Computed values

Q: What does DFT (r2SCAN) give for a (10-10)-oriented surface of TiWN2 (space group P63/mmc)?
A: The surface energy per unit area is 1.7 J m-2.

Task: estimate the DFT (r2SCAN) result for a (10-10)-oriented surface of 211 MAX phase Hf2AlC.
Answer: surface energy per unit area 2.0 J m-2

Task: estimate the r2SCAN+rVV10 result for a (001)-oriented surface of ordered Mg0.5Zn0.5Te (space group P-4m2).
Answer: surface energy per unit area 0.5 J m-2

Q: What does DFT (r2SCAN) give for a (310)-oriented surface of γ-brass Ag5Zn8?
A: The surface energy per unit area is 1.1 J m-2.

Q: What does r2SCAN+U give for a (100)-oriented surface of Mg6ZnMnO8 (space group P4/mmm)?
A: The surface energy per unit area is 1.0 J m-2.

Task: estimate the hybrid DFT (HSE06) result for the (11-20) surface of HfTiPd4Al2 (space group P-6m2) (4.2 Å film) (remark: doubtful: it includes the strain energy of another functional's geometry).
Answer: surface energy per unit area 1.8 J m-2

Task: estimate the DFT (r2SCAN) result for a (111)-oriented surface of diamond cubic tin (Sn-terminated, with Sn beneath).
Answer: surface energy per unit area 0.8 J m-2
Experiment gives Sn (phase not stated) a mean surface energy of 0.68 J/m² (at melting point).

Q: What does DFT (r2SCAN) give for a (001)-oriented surface of Sc2Mg2Ag (space group I4/mmm) (Mg-terminated, with Sc beneath)?
A: The surface energy per unit area is 0.8 J m-2.

Q: What does hybrid DFT (HSE06) give for the (11-20) surface of Eu2O2S (space group P-3m1) (5.8 Å film) (remark: doubtful: it includes the strain energy of another functional's geometry)?
A: The surface energy per unit area is 1.1 J m-2.

Q: What does DFT (r2SCAN) give for a (100)-oriented surface of Na2HgGeSe4 (space group I-42m)?
A: The surface energy per unit area is 0.2 J m-2.

Q: What does DFT (r2SCAN) give for a (01-11)-oriented surface of Co2AlSi2 (space group P-3m1) (spin-restricted)?
A: The surface energy per unit area is 1.8 J m-2.

Q: What does DFT (r2SCAN) give for a (010)-oriented surface of CaLaN3 (space group Cm)?
A: The surface energy per unit area is 1.0 J m-2.

Task: estimate the DFT (r2SCAN) result for a (100)-oriented surface of half-Heusler HoAuPb (terminated by half a layer of Au, with HoPb beneath).
Answer: surface energy per unit area 1.1 J m-2

Task: estimate the DFT (r2SCAN) result for a (101)-oriented surface of MgTiNi2Bi2 (space group I-42d) (spin-restricted) (remark: may be polar).
Answer: surface energy per unit area 1.3 J m-2

Q: What does DFT (r2SCAN) give for a (010)-oriented surface of Mn3Pd7 (space group C2/m)?
A: The surface energy per unit area is 1.7 J m-2.

Q: What does r2SCAN+rVV10 give for a (010)-oriented surface of (BF3)(PF3) (space group P1)?
A: The surface energy per unit area is 0.1 J m-2.

Task: estimate the r2SCAN+rVV10 result for the (11-1) surface of Cs2(O2)Br (space group C2/m).
Answer: surface energy per unit area 0.2 J m-2

Task: estimate the r2SCAN+rVV10 result for a (010)-oriented surface of CoBi3 (space group P21/c).
Answer: surface energy per unit area 0.3 J m-2

Q: What does DFT (LDA) give for the (0001) surface of Fe (space group R-3m) (19.3 Å film) (remark: doubtful: it includes the strain energy of another functional's geometry)?
A: The surface energy per unit area is 3.3 J m-2.
In the lab, Fe (Im-3m) shows a mean surface energy of 1.95 J/m² (in ultra high vacuum or helium).

Task: estimate the DFT (r2SCAN) result for a (10-17)-oriented surface of ilmenite-type magnesium metastannate.
Answer: surface energy per unit area 1.2 J m-2

Task: estimate the DFT (r2SCAN) result for a (013)-oriented surface of ZrRuTe (space group Pnma).
Answer: surface energy per unit area 1.1 J m-2

Q: What does DFT (r2SCAN) give for the (10-10) surface of CaZnSn (space group P63/mmc) (ending in half a plane of Ca over ZnSn)?
A: The surface energy per unit area is 1.0 J m-2.

Q: What does DFT (r2SCAN) give for a (011)-oriented surface of ordered Ca4Ta5.5Nb0.5O19 (space group P2)?
A: The surface energy per unit area is 1.0 J m-2.

Task: estimate the DFT (r2SCAN) result for a (110)-oriented surface of Mg3Nb2O8 (space group C2/m).
Answer: surface energy per unit area 1.1 J m-2